Calculated properties

formula	space group	theory	calculated electronic band gap [eV]
Au2GaAl2	Cmc2_1	v2-sregTM	0.0